First-principles data

BEEF-vdW run on Th3P4-type La3Se4 finished: magnetic moment = 0.50 μB/formula unit
PBE run on Ga2VMg in P-43m, #215 (remark: another spin order may be lower) finished: magnetic moment = 3.02 μB/formula unit
r2SCAN+rVV10 run on CuBSe2 in P-4m2, #115 finished: magnetic moment = 0.00 μB/formula unit
r2SCAN run on AgThAsO in P4/nmm, #129 finished: magnetic moment = 0.00 μB/formula unit
r2SCAN run on FeBi3O6 in Cmc21, #36 finished: magnetic moment = 0.00 μB/formula unit
r2SCAN+U run on NiLiF4 in P1, #1 finished: magnetic moment = 0.00 μB/formula unit
PBE run on CrNb4Ge in P4/mcc, #124 finished: magnetic moment = 0.01 μB/formula unit
r2SCAN+rVV10 run on BiGaLi2 in Fm-3m, #225 finished: magnetic moment = 0.00 μB/formula unit
r2SCAN run on In7Nb2C in R3m, #160 finished: magnetic moment = 0.00 μB/formula unit
r2SCAN run on CrN2 (chromium dinitride) in P63/mmc, #194 finished: magnetic moment = 0.00 μB/formula unit
r2SCAN run on orthorhombic manganese phosphide finished: magnetic moment = 0.00 μB/formula unit
r2SCAN+D3(BJ)-ATM run on TiBrCl2 in P1, #1 (remark: another spin order may be lower) finished: magnetic moment = 1.0 μB/formula unit
r2SCAN run on Cu3Ba7 in P63mc, #186 finished: magnetic moment = 0.27 μB/formula unit
HISS run on CoCu2I4 in I-42m, #121 finished: magnetic moment = 0.00 μB/formula unit
r2SCAN run on SnTlF3 in Cc, #9 finished: magnetic moment = 0.00 μB/formula unit
r2SCAN+U run on CrNiF6 in P-31c, #163 finished: magnetic moment = 0.00 μB/formula unit
PBEsol run on SrGeO2 in P21/m finished: magnetic moment = 0.00 μB/formula unit
TPSS run on Cu3CrLa2P4 in P-4m2, #115 (remark: doubtful: the run may have ended in a false, metastable or unconverged electronic or spin state) finished: magnetic moment = 0.08 μB/formula unit
rev-vdW-DF2 run on Hg2CdI6 in C222 finished: magnetic moment = 0.00 μB/formula unit
r2SCAN run on Zn2BeGeP2Se2 in P-4m2, #115 finished: magnetic moment = 0.00 μB/formula unit
PBE run on La2MgGe2 in P4/mbm finished: magnetic moment = 0.00 μB/formula unit
r2SCAN+rVV10 run on HgGa2S2 in C2/m finished: magnetic moment = 0.00 μB/formula unit
r2SCAN run on Ga3Nb2Hf3 in P63/mcm, #193 finished: magnetic moment = 0.00 μB/formula unit
LDA run on Rb2VPAs in Immm (remark: another spin order may be lower) finished: magnetic moment = 2.03 μB/formula unit
r2SCAN run on Ni2KS3 in R-3m, #166 finished: magnetic moment = 0.00 μB/formula unit
OFR2 run on CuCo4Nb in F-43m, #216 finished: magnetic moment = 3.81 μB/formula unit
rSCAN run on MnVSi2 in F-43m, #216 (remark: doubtful; another spin order may be lower) finished: magnetic moment = 0.77 μB/formula unit
LDA run on MnK2I6 in Fm-3m, #225 (remark: another spin order may be lower) finished: magnetic moment = 3.16 μB/formula unit
r2SCAN run on IrCdBa3O6 in R-3c, #167 finished: magnetic moment = 1.00 μB/formula unit
r2SCAN run on RuCrCa2O6 in R-3, #148 finished: magnetic moment = 0.00 μB/formula unit
r2SCAN run on CoCuTe2 in P-3m1, #164 finished: magnetic moment = 0.00 μB/formula unit
r2SCAN run on Mn5Ge3N in P63/mcm, #193 finished: magnetic moment = 3.61 μB/formula unit